With Boltzmann transport with scattering in proportion to the density of states (r2SCAN's bands fitted to HSE06's, with spin-orbit coupling), we obtain for rhombohedral CaHgO₂ (R3̄m) (temperature: 300, bands: hse06, doping: 19) a Seebeck coefficient at 300 K and an electron concentration of 10¹⁹ cm⁻³ (scattering rate proportional to the DOS) of -355 μV/K and a thermopower at 300 K for 10¹⁹ cm⁻³ hole doping with a scattering rate proportional to the density of states of 283 μV/K.